Simulation summary

Crystal; Case; Method; Remark; Most negative thermodynamically stable charge state [e]
α-quartz GeO₂; P substitutional on Ge; HSE06; "the host may rearrange around P_Ge(-1); shallow levels aren't counted"; -1
α-CaF₂; complex of a La substitutional on Ca and a Na substitutional on Ca; HSE06; "the host may rearrange around La_Ca–Na_Ca(-2); shallow levels aren't counted"; -2